First-principles data

Task: estimate the r²SCAN result for the (10-11) face of Fe1 Mn3 (R-3m) (remark: perhaps lowered by a distortion).
Answer: surface formation energy 1.9 J/m^2

Task: estimate the r2SCAN+rVV10 result for the (010) surface of Ba3ZnO4 (Pnma).
Answer: surface formation energy 0.7 J/m^2

Q: What does MACE-MPA-0 (machine-learned potential) give for the (1 1 0) face of Ba3 Mg2 (P4/mmm) (9.1 Å film)?
A: The surface formation energy is 0.3 J/m^2.

Q: What does r2SCAN+rVV10 give for the (2 1 -1) face of monoclinic N₂O₄?
A: The surface formation energy is 0.1 J/m^2.

Task: estimate the r2SCAN+rVV10 result for the (1 0 -1) face of I8 Mo3 (P2₁/c).
Answer: surface formation energy 0.2 J/m^2

Q: What does r2SCAN+rVV10 give for the (1 0 5) face of Ag1 Cu1 Hg1 Sn1 Te4 (I-4)?
A: The surface formation energy is 0.5 J/m^2.

Task: estimate the r²SCAN result for the (0 0 1) face of Cr2 K2 Mn1 S6 (Cm) (remark: may be polar).
Answer: surface formation energy 0.9 J/m^2

Task: estimate the r2SCAN+rVV10 result for the (3 2 1) face of Na2 S3 Sn2 (I2₁3).
Answer: surface formation energy 0.4 J/m^2

Q: What does r²SCAN give for the (10-11) face of K1 O2 Sc1 (R-3m) (top layer a half layer of K, then O)?
A: The surface formation energy is 0.9 J/m^2.

Q: What does r²SCAN give for the (310) surface of A15 V3Ir (Pm-3n)?
A: The surface formation energy is 3.3 J/m^2.

Q: What does optB88-vdW give for the (1 1 0) face of La1 P1 Rh1 (I4₁md) (7.2 Å film) (remark: doubtful: it includes the strain energy of another functional's geometry)?
A: The surface formation energy is 1.3 J/m^2.

Task: estimate the r2SCAN+rVV10 result for the (1 0 0) face of Ti3P-type Nb₃Si (P4₂/n).
Answer: surface formation energy 2.8 J/m^2

Q: What does r²SCAN give for the (11-21) face of B2 Rh3 Y1 (P6/mmm) (top layer a half layer of Rh, then YRh₂B₂)?
A: The surface formation energy is 1.9 J/m^2.

Task: estimate the r²SCAN result for the (4 0 -1) face of As1 Ge2 Mg2 P3 (C2).
Answer: surface formation energy 0.8 J/m^2

Q: What does r²SCAN give for the (2 1 1) face of Os3 Ru1 Si4 (Im-3m)?
A: The surface formation energy is 2.2 J/m^2.

Task: estimate the r²SCAN result for the (1 2 0) face of Bi1 Cu3 S4 (Pmn2₁).
Answer: surface formation energy 0.3 J/m^2